KIn(SeO3)2 [Pnma] by HSE -> calculated bandgap energy 4.80 eV
Ba2Nb2O7 [C2/m], -3% uniaxial strain along [010] by r²SCAN -> calculated bandgap energy 4.81 eV
RbAuTe [Pmma] by HSE -> calculated bandgap energy 1.52 eV
Dion–Jacobson RbLaNb2O7 [P4/mmm] by HSE -> calculated bandgap energy 3.08 eV
Tl2Zn3S4 [Ibam] by HSE -> calculated bandgap energy 2.32 eV
MnNbO4 [C2/m] by HSE -> calculated bandgap energy 2.10 eV
SrBi2O6 [P-31m], +2% uniaxial strain along [11-20] by HSE -> calculated bandgap energy 2.60 eV; vs experiment: unstrained SrBi2O6 (PbSb2O6 type, P-31m): band gap = 1.93 eV
KHg2InSe4 [I222] by HSE -> calculated bandgap energy 2.22 eV
LaV3O9 [C2221] by HSE -> calculated bandgap energy 4.14 eV
PuNi3 [Pm-3m] by HSE12s -> calculated bandgap energy 0.00 eV
Y4(Te4O10)(SO4)4 [P-1] by HSE -> calculated bandgap energy 5.13 eV
Sr3Sn4Bi [I4/mcm] by r²SCAN -> calculated bandgap energy 0.00 eV